PBEsol gives orthorhombic vanadium carbide in #63 a conventional cell volume (8 atoms) of 65.68 Å³ and a volume per atom of 8.210 Å³.
PET-OMAD-S (machine-learned potential) predicts that orthorhombic C2Ta2Ti in #71 has a cell volume V of 124.4 Å³ and a number of formula units Z of 2.
r2SCAN gives cubic AlRhZn2 in #225 a unit cell volume of 219.7 Å³ and a number of formula units Z of 4.
MACE-MPA-0 (machine-learned potential) gives tetragonal Ag3Al4Ti in #123 a conventional cell volume of 131.2 Å³ and a number of atoms in the cell of 8.
vdW-DF2 gives Zr2PtIr3Si4 in P-4m2 a volume of the unit cell of 171.5 Å³, a number of atoms in the cell of 10 and a volume per atom of 17.15 Å³.
r2SCAN gives orthorhombic potassium thiocyanate in #31 a cell volume (Z = 2) of 197.4 Å³.
LDA gives In2GaAlP4 in Pm a unit cell volume of 178.5 Å³ and a number of atoms in the cell of 8.
PET-OMat-S (machine-learned potential) gives wurtzite CuCl in P63mc a unit-cell volume (Z = 2) of 78.83 Å³.
vdW-DF-C09 gives WO3 in P-421m a unit cell volume (16 atoms) of 224.1 Å³.
GFN1-xTB (tight binding) gives tetragonal AlGa7P8 in #115 a unit cell volume (16 atoms) of 358.1 Å³ and a volume per atom of 22.38 Å³.
r2SCAN gives InGaTe2 in R3m a unit cell volume (hexagonal axes, 12 atoms) of 424.2 Å³.
PBEsol gives A15 GaNb3 in #223 a unit cell volume (Z = 2) of 134.2 Å³.
r2SCAN gives BaZnSnSe4 in Fdd2 a cell volume V (224 atoms) of 6859 Å³.
AM05 predicts that monoclinic Al3AsInP2Sb in #8 has a conventional cell volume of 389.4 Å³ and a number of atoms in the cell of 16.
MACE-MPA-0 (machine-learned potential) gives rock-salt SnAs in Fm-3m a volume of the unit cell (Z = 4) of 191.2 Å³ and a volume per atom of 23.90 Å³.
r2SCAN predicts that tetragonal CsH2KPd in #107 has a cell volume V of 245.4 Å³ and a number of formula units Z of 2.
PBEsol gives Tl2Ga2SeTe3 in Pma2 a unit-cell volume of 467.5 Å³, a number of formula units Z of 2 and a volume per atom of 29.22 Å³.
r2SCAN gives tetragonal As4CdGe2Mg in #82 a unit cell volume (16 atoms) of 399.2 Å³ and a volume per atom of 24.95 Å³.
PBEsol predicts that Pt3ZnO6 in Cmmm has a volume of the conventional unit cell (20 atoms) of 223.1 Å³ and a volume per atom of 11.15 Å³.
Stillinger-Weber (force field) gives orthorhombic Cd5Se5TeZn in #25 a cell volume of 333.4 Å³ and a number of formula units Z of 1.
r2SCAN gives rhombohedral As3Ga4InP2 in #160 a cell volume V (hexagonal axes) of 684.8 Å³ and a number of formula units Z of 3.
r2SCAN gives tetragonal LiOScSe in #119 a cell volume of 262.1 Å³, a number of formula units Z of 4 and a volume per atom of 16.38 Å³.
r2SCAN predicts that triclinic CoN32Ta16Zn7 in #1 has a unit cell volume of 669.2 Å³ and a number of formula units Z of 1.
r2SCAN predicts that β-aluminum hydride has a volume of the conventional unit cell of 729.6 Å³, a number of atoms in the cell of 64 and a volume per atom of 11.40 Å³.